Simulation summary

| Formula | Space group | Functional | Density of states at the Fermi energy [per eV per atom] |
|---|---|---|---|
| SrFe2In3 | Cmcm | r2SCAN meta-GGA | 0.50 |
| Mn3 Pt1 Te8 | R$\bar{3}$m, no. 166 | r2SCAN+rVV10 | 0.40 |
| Cr1 Ir2 Ni1 | Pmmm, no. 47 | r2SCAN meta-GGA | 1.08 |
| Cu1 Fe1 Mg14 O16 | Pmmm, no. 47 | r2SCAN+U | 0.10 |
| La1 Ni3 Y6 | Cmc2$_1$, no. 36 | r2SCAN meta-GGA | 0.77 |
| β-Tl | - | r2SCAN meta-GGA | 0.44 |
| Sc3 Zn8 Zr1 | P3m1, no. 156 | r2SCAN meta-GGA | 0.57 |
| Cu13 Mo1 S16 Si3 | P$\bar{4}$3n, no. 218 | r2SCAN meta-GGA | 0.37 |